KCaErCl6 (P-31c) by HSE06 (remark: 4f levels left out) -> calculated band-gap energy 6.93 eV
Rb2Li2ZrS4 (C2) by r²SCANh -> calculated band-gap energy 1.39 eV
Sc5Rh4Pt (P4/mmm) by r²SCAN -> calculated band-gap energy 0.00 eV
Sr2PN (Cm) by HISS (remark: doubtful: it relaxed to a cell whose proportions differ from the given one's by over 8%) -> calculated band-gap energy 0.00 eV
SrAl2Sb2O7 (R32) by HSE06 -> calculated band-gap energy 4.38 eV
CsInS2 (R-3m), on the lattice of CsScS2 by r²SCAN0 -> calculated band-gap energy 4.06 eV
NaCuZrO3 (Cmcm) by r²SCAN -> calculated band-gap energy 2.60 eV
ZrPdIn5 (P4/mmm) by PBEsol -> calculated band-gap energy 0.00 eV